{"formula": "Ag5 Co3 Pd1 Sn3", "sg": "P3m1, trigonal", "xc": "DFT (PBEsol)", "unit cell volume (12 atoms) [Å³]": 192.6}
{"formula": "Pd3 Ru1", "sg": "Pm-3m, cubic", "xc": "SevenNet-l3i5 (machine-learned potential)", "unit cell volume (4 atoms) [Å³]": 59.99}
{"formula": "NbNiIrPt", "sg": "Pmmm", "xc": "PET-OMat-S (machine-learned potential)", "conventional cell volume (Z = 1) [Å³]": 58.55}
{"formula": "Fe3GeTe2", "sg": "P63/mmc", "xc": "DFT (r2SCAN)", "unit-cell volume [Å³]": 243.1, "number of atoms in the cell": 12}
{"formula": "AlGaAs2", "sg": "P4/mmm", "xc": "DFT (r2SCAN)", "unit cell volume [Å³]": 74.41, "number of formula units Z": 1, "volume per atom [Å³]": 18.60}
{"formula": "Al2 Bi1 Br1", "sg": "Cm, monoclinic", "xc": "PBE+D3(BJ)", "volume of the unit cell [Å³]": 676.5, "number of atoms in the cell": 24, "volume per atom [Å³]": 28.19}
{"formula": "As4 Te3", "sg": "R-3m, rhombohedral", "xc": "r2SCAN+rVV10", "cell volume (hexagonal axes) [Å³]": 512.6, "number of formula units Z": 3, "volume per atom [Å³]": 24.41}
{"formula": "As1 Na6 O8 Sb1", "sg": "P23, cubic", "xc": "SCAN", "unit cell volume [Å³]": 225.6, "number of formula units Z": 1}
{"formula": "Al1 Ga3 Sb4", "sg": "P3m1, trigonal", "xc": "DFT (PBE)", "unit-cell volume [Å³]": 240.8, "number of formula units Z": 1, "volume per atom [Å³]": 30.10}
{"formula": "O10 Sr4 Ti3", "sg": "I4/mmm, tetragonal", "xc": "DFT (PBEsol)", "unit-cell volume (Z = 2) [Å³]": 424.9}
{"formula": "Ca1 Sn1 Te2", "sg": "P4/nmm, tetragonal", "xc": "r2SCAN+rVV10", "volume of the unit cell [Å³]": 510.7, "number of formula units Z": 4}
{"formula": "BaICl (barium chloroiodide)", "sg": "P4/nmm, tetragonal", "xc": "DFT (r2SCAN)", "conventional cell volume [Å³]": 216.4, "number of formula units Z": 2}
{"formula": "Pt3TeS2Se3", "sg": "Cm", "xc": "r2SCAN+D3(BJ)", "conventional cell volume (Z = 2) [Å³]": 378.9}
{"formula": "CsBiMo2O8 (cesium bismuth molybdate)", "sg": "P-3m1, trigonal", "xc": "DFT (PBEsol)", "volume of the unit cell [Å³]": 261.4, "number of formula units Z": 1}
{"formula": "LiHS (lithium hydrosulfide)", "sg": "Pcca, orthorhombic", "xc": "AM05", "volume of the conventional unit cell [Å³]": 387.2, "number of atoms in the cell": 24, "volume per atom [Å³]": 16.13}
{"formula": "Au1 Co1 Zr6", "sg": "Pm-3, cubic", "xc": "DFT (r2SCAN)", "cell volume V [Å³]": 162.1, "number of atoms in the cell": 8}